DFT results

Q: What does rigid-ion Morse (force field) give for tetragonal MgZn4O5 [I4/mmm] (biaxially strained by -0.75% in the (100) plane)?
A: The E(ε) − E(0) is 1.231 meV atom⁻¹ and the average in-plane normal stress (+ tensile, − compressive) is -2.908 GPa.

Q: What does r2SCAN with HSE06 band edges give for N_S in monoclinic K3VO3S [P21/m] (at the allowed chemical potentials that minimize its formation energy)?
A: The E_form at the VBM (q = +1) is 1.89 eV, the E_form at the VBM (q = 0) is 2.63 eV and the E_form at the VBM (q = -1) is 4.84 eV.

Q: What does DFT-r2SCAN give for rhombohedral CoPd3 [R-3m]?
A: The slope of ln(magnetic moment) vs. ln(volume) is 0.12 and the B is 188 GPa.

Task: estimate the DFT-r2SCAN result for triclinic BiMgO(AsO4) [P-1].
Answer: stiffness coefficient c24 5.8 GPa, stiffness coefficient c25 5.4 GPa, stiffness coefficient c26 4.1 GPa, stiffness coefficient c34 7.3 GPa, stiffness coefficient c35 -12.4 GPa and stiffness coefficient c36 15.0 GPa

Task: estimate the HSE06 + spin-orbit coupling result for electrons as charge carriers in cubic SrO [Pm-3m].
Answer: thermopower S with 1e+18 carriers/cm³ at 900 K -647 μV/K, thermopower S with 1e+19 carriers/cm³ at 900 K -449 μV/K, thermopower S with 1e+20 carriers/cm³ at 900 K -255 μV/K and thermopower S with 1e+21 carriers/cm³ at 900 K -94 μV/K

Q: What does DFT-r2SCAN give for trigonal Hf2Ti3N4 [P-3m1]?
A: The shear modulus of elasticity is 142 GPa and the Young's modulus of elasticity is 356 GPa.

Q: What does DFT-r2SCAN give for neutral Va_Zn in orthorhombic BaSrZn4 [Immm] (Zn-rich growth conditions)?
A: The unrelaxed formation energy E_f is 0.81 eV.

Q: What does r2SCAN with HSE06 band edges give for O vacancy in SrTiO3 [R-3c] (in the growth that favours it most) (remark: further charges may be stable; By its imaginary polar vibration the perfect crystal would distort at 0 K, and these numbers are for the undistorted form)?
A: The formation energy with the Fermi level at midgap is -3.05 eV.